Simulation summary

crystal  space group  system  theory  net magnetization [μB/atom]
MnFe₃V₂(PO₄)₆  P1, triclinic  -  r2SCAN+U  0.03
Mn2SeTe  Cm  -  revTPSS  0.00
Gd₄Zr₃O₁₂  P1̄, triclinic  -  r2SCAN  0.00
Ba7Ca16CdBr48  Cm  -  r2SCAN0  0.00
LaNbO4  C2/c  -  r2SCAN  0.00
CeBi₂O₄Cl  P4/mmm, tetragonal  -  r2SCAN+U  0.00
BaCoN₃  Cmcm, orthorhombic  -  r2SCAN  0.00
CrAuSe₄  P2/m, monoclinic  spins up-up-down  PBEsol  0.16